DFT results

Ca6ZrS8 (space group Fm-3m)
functional: DFT (LDA)
V/N: 23 Å³ per atom

amorphous 87ZrO2–13Al2O3 (mol%)
functional: DFT (r2SCAN)
remark: a learned potential made the glass
ε(0): 19.819

Ba4O12Ta2W (space group R3m, No. 160), free holes
functional: r2SCAN + SOC
remark: The holes are so heavy that they may hop rather than move in bands, which the calculation assumes
Seebeck coefficient S at T = 600 K and doping concentration 1e+18 cm⁻³: 835 uV/K
Seebeck coefficient S at T = 600 K and doping concentration 1e+19 cm⁻³: 637 uV/K
Seebeck coefficient S at T = 600 K and doping concentration 1e+20 cm⁻³: 438 uV/K
Seebeck coefficient S at T = 600 K and doping concentration 1e+21 cm⁻³: 238 uV/K

α-La2O9W2, W interstitial
functional: r2SCAN with HSE06 band edges
unpaired-spin count for q = +6: 0.00
unpaired-spin count for q = +5: 1
unpaired-spin count for q = +4: 0.00
unpaired-spin count for q = +3: 1
unpaired-spin count for q = +2: 0.00
unpaired-spin count for q = +1: 1

Rb2PbHgO4 (space group C2)
functional: r2SCAN + SOC
valence-band spin splitting: 11 meV
spin-orbit-induced spin splitting in the conduction band: 0.00 meV
SOC-induced spin-splitting parameter α (conduction band): 0.07 eV Å

F6K5Tl (space group C2/m, No. 12)
functional: DFT (r2SCAN)
mean Bader charge on potassium atoms: 0.87 e
mean Bader charge on thallium atoms: 0.81 e
mean Bader charge on fluorine atoms: -0.86 e

AsBa4OSb (space group I4mm, No. 107)
functional: r2SCAN+rVV10
B/G ratio: 1.90
compressional wave velocity: 3.56 km/s
v_t: 1.98 km/s
average sound velocity: 2.20 km/s
Debye characteristic temperature: 201 K
κ_L,min: 0.39 W m⁻¹ K⁻¹

Co3NiPd2Pt2 (space group I-4m2, No. 119)
functional: PBEsol+DMFT
maximum PM-phase persistent d-shell moment: 1.692 μ_B
max. d-shell μ_inst: 1.932 μ_B